DFT results

formula & space group & functional & result \\
\hline
Li₄Fe₅MoO₁₀ & #5 & r2SCAN+U & unit cell volume 383.2 Å³; number of formula units Z 2; volume per atom 9.580 Å³ \\
ZrSi₂N₄ & #227 & PET-OMAD-S (machine-learned potential) & unit cell volume (56 atoms) 562.9 Å³ \\
Ca₂AgZn & #225 & DFT-r2SCAN & unit cell volume 395.8 Å³; number of formula units Z 4; volume per atom 24.74 Å³ \\
Lu₃AsS₂ & #164 & BEEF-vdW & unit cell volume (Z = 1) 125.9 Å³; volume per atom 20.99 Å³ \\
Sr₃Ta₂NbO₉ & #164 & MACE-MPA-0 (machine-learned potential) & unit cell volume (15 atoms) 202.0 Å³ \\
Mg₂SeTe & #122 & DFT-r2SCAN & unit cell volume 477.0 Å³; number of formula units Z 4 \\
PbTi₂SnO₆ & #123 & DFT-r2SCAN & unit cell volume 121.4 Å³; number of formula units Z 1 \\
Ca₂ZrSi₃O₁₀ & #2 & DFT-r2SCAN & unit cell volume 182.7 Å³; number of atoms in the cell 16; volume per atom 11.42 Å³ \\
MgCdSiGeO₆ & #146 & DFT-PBEsol & unit cell volume (hexagonal axes) 283.9 Å³; number of formula units Z 3 \\
calcite-type gallium borate & - & PET-OMAD-S (machine-learned potential) & unit cell volume (hexagonal axes) 258.4 Å³; number of formula units Z 6 \\
MgSnAsP & I212121 & DFT (LDA) & unit cell volume 407.2 Å³; number of atoms in the cell 16 \\
Fe₆AlGaSi₄ & #139 & HSEsol & unit cell volume (24 atoms) 244.6 Å³ \\
La₄Pd₂Zn₃Ag₃ & #42 & DFT-HSE06 & unit cell volume (48 atoms) 1144 Å³; volume per atom 23.83 Å³ \\
Ti2NbGe2Si4 & C222 & DFT-r2SCAN & unit cell volume 265.6 Å³; number of formula units Z 2 \\
CaFeSi2O6 & C2/c & PBEsol, at 300 K with vibrations, on the crystal relaxed again in that & unit cell volume (Z = 4) 446.8 Å³; volume per atom 11.17 Å³ \\
Na₃BSeS₂ & #15 & DFT (LDA) & unit cell volume (28 atoms) 569.9 Å³ \\